Calculated properties

Within DFT-PBEsol, zinc-blende GaP (space group F-43m) is found to have a conventional cell volume of 160.6 Å³ and a number of atoms in the cell of 8.

Within r²SCAN+rVV10, Ag₃HfF₇ (space group #8) is found to have a conventional cell volume of 307.3 Å³ and a number of atoms in the cell of 22.

Within DFT-r2SCAN, Pr₂₃Mg₄Pt₇ (space group #186) is found to have a volume of the conventional unit cell of 2088 Å³ and a number of formula units Z of 2.

Within DFT-r2SCAN, YNb₂Si₂ (space group #139) is found to have a unit-cell volume of 188.4 Å³, a number of formula units Z of 2 and a volume per atom of 18.84 Å³.